DFT results

crystal & symmetry & case & theory & remark & result \\
\hline
Ni$_2$Pd & Pnma, no. 62 & - & r2SCAN & - & shortest Ni–Ni bond length 2.44 angstrom; closest Ni–Pd contact distance 2.53 angstrom \\
Yb$_2$MgRuO$_6$ & R$\bar{3}$, no. 148 & - & r2SCAN & - & O 2p orbital occupancy per atom 5.0; normalized first moment of the occupied O 2p projected density of states about the VBM -3.94 eV \\
CdLa$_2$VO$_6$ & R$\bar{3}$, no. 148 & - & PBEsol & - & C13 89.22 GPa; C33 197.1 GPa; C44 20.44 GPa; maximum site-projected spin moment 0.786 Bohr magnetons; Voigt-Reuss-Hill Poisson ratio ν$_{VRH}$ 0.405; polycrystalline P-wave velocity 5.099 km s⁻¹ \\
GeSiCSn & Pmm2, no. 25 & - & r2SCAN & - & cell volume per atom 18.4 Å³/atom \\
CaMg$_2$As$_2$ & P$\bar{3}$m1, no. 164 & - & r2SCAN & - & constant-volume temperature coefficient of the bandgap at 300 K -0.25 meV/K; constant-volume zero-point band-gap renormalisation -70 meV; fixed-lattice el-ph ΔE$_g$(300 K) including ZPR -115 meV \\
Nb2MoO6 & P42/mnm & - & r2SCAN+rVV10 & - & largest site-resolved magnetic moment 1.03 Bohr magnetons; net magnetization 0.00 T; E(lowest non-FM order) − E(FM) -71 meV per magnetic atom \\
La$_2$YMg & I4/mmm, no. 139 & - & r2SCAN & - & calculated bandgap 0.00 eV \\
Na$_3$Dy$_2$(BO$_3$)$_3$ & Amm2, no. 38 & - & r2SCAN & - & formation enthalpy -2.90 eV/atom \\
In$_2$HfN$_3$ & P$\bar{3}$m1, no. 164 & - & r2SCAN+SOC & - & calculated bandgap 0.00 eV \\
Na$_2$Ni$_2$CoO$_6$ & C2/m, no. 12 & - & r2SCAN+U & - & formation enthalpy -1.27 eV/atom \\
BaPdIO$_6$ & C2, no. 5 & - & r2SCAN & - & hole mass along the b-axis 12 mₑ; m* of holes at 20° from the a-axis 15 mₑ \\
CuNi$_4$InSe$_8$ & F$\bar{4}$3m, no. 216 & - & r2SCAN & metallic, and in good metals electrons carry most of the heat & K/G 3.00; v$_l$ 4.32 km s⁻¹; v$_t$ 2.08 km s⁻¹; Debye sound velocity v$_D$ 2.33 km s⁻¹; Debye temperature θ$_D$ 256 K; lower limit of lattice thermal conductivity 0.64 W m-1 K-1 \\
NiIrCu$_2$ & C2/m, no. 12 & - & r2SCAN & - & unscreened plasma energy of the conduction electrons 5.15 eV; minimum unscreened plasma energy over polarizations 3.13 eV; lowest volume plasmon energy E$_p$ 16.53 eV; Q$_{LSP}$ (−ε′/ε″) at 633 nm 0.48; solar-weighted absorptance of an optically thick sample 30 %; T$_{lum}$ (film thickness 10 nm) 19 % \\
Mo$_x$Ge$_{1-x}$O$_2$ (x = 0.75) & P4$_2$/mnm, no. 136 & random alloy & r2SCAN+U & - & cell volume per atom 11.0 Å³/atom \\
Na$_2$CeCrSe$_4$ & P2/m, no. 10 & - & r2SCAN & - & net magnetization 0.24 T; P(E$_F$) 100 % \\
La$_2$MgNi$_2$ & P4/mbm, no. 127 & - & r2SCAN & - & F$_{vib}$ including zero-point energy at 50 K 18 meV atom⁻¹; F$_{vib}$ including zero-point energy at 100 K 11 meV atom⁻¹; F$_{vib}$ including zero-point energy at 200 K -18 meV atom⁻¹; F$_{vib}$ including zero-point energy at 298 K -59 meV atom⁻¹; F$_{vib}$ including zero-point energy at 600 K -228 meV atom⁻¹; F$_{vib}$ including zero-point energy at 1000 K -513 meV atom⁻¹ \\
Pr$_2$H$_2$I$_3$Br & P3m1, no. 156 & - & r2SCAN+rVV10 & 4f levels left out & energy above the convex hull 3 meV atom⁻¹; density ρ 5.54 g cm⁻³; ΔH$_f$ (incl. SOC) -1.506 eV/atom \\
Ca$_2$ZrTiSi$_2$O$_{10}$ & P$\bar{1}$, no. 2 & - & r2SCAN & - & avg. Bader vol. (Ca) 12.1 Å3; avg. Bader vol. (Zr) 9.8 Å3; avg. Bader vol. (Ti) 6.8 Å3; avg. Bader vol. (Si) 2.8 Å3; avg. Bader vol. (O) 14.7 Å3 \\
CrTa2O6 & C2/m & - & r2SCAN+U shifted to the HSE06 gap & - & direct absorption onset at α = 1 μm⁻¹ 3.01 eV; calculated offset of the absorption onset above the band gap 0.16 eV; direct absorption coefficient at 589 nm 0.00 per μm; ideal solar cell efficiency η (thickness L = 0.5 μm, direct absorption) 4.7 % \\
La3YFe4O12 & Pm & - & r2SCAN+U and HSE06 & signs depend on the cell's orientation & e$_{11}$ -0.43 C m⁻²; e$_{12}$ -0.02 C m⁻²; e$_{13}$ 0.20 C m⁻²; e$_{15}$ 0.01 C m⁻²; e$_{24}$ -0.19 C m⁻²; e$_{26}$ -0.20 C m⁻² \\
Rb2PbHgCl6 & R-3 & - & r2SCAN with spin–orbit coupling & - & valence-band spin splitting Δ$_v$ 0.00 meV; VB spin-splitting coefficient α 0.00 eV Å; spin-orbit-induced spin splitting in the conduction band 0.00 meV; spin-splitting strength α in the conduction band 0.00 eV Å \\
Sr2SnSe4 & P21/c & - & HSE06 & - & calculated E$_g$ (direct) 1.95 eV; calculated band gap including spin-orbit coupling 1.92 eV; calculated minimum direct band gap with spin-orbit coupling 1.92 eV \\
Sb4Te3Se3 & Cm & holes & r2SCAN with spin–orbit coupling & The undoped crystal's own electrons and holes change the coefficient by 10 μV/K or more up to 10¹⁸ per cm³ at 300 K, up to 10¹⁹ at 600 K and up to 10²⁰ at 900 K, and the second set's often at heavier doping and lower temperature too. Those values hang on the gap, and on giving electrons and holes the same relaxation time. r2SCAN usually makes a gap too narrow. HSE06 gives these bands a gap of 0.06 eV & Seebeck coefficient α for a doping density of 1e+18/cm³ at 600 K 58 μV/K; Seebeck coefficient α for a doping density of 1e+19/cm³ at 600 K 203 μV/K; Seebeck coefficient α for a doping density of 1e+20/cm³ at 600 K 186 μV/K; Seebeck coefficient α for a doping density of 1e+21/cm³ at 600 K 57 μV/K \\
Ba$_5$Sn$_2$ & C2/c, no. 15 & - & r2SCAN & - & elastic stiffness C11 34.1 GPa; elastic stiffness C12 12.4 GPa; elastic stiffness C13 5.1 GPa; elastic stiffness C22 27.1 GPa; elastic stiffness C23 11.0 GPa; elastic stiffness C33 8.8 GPa \\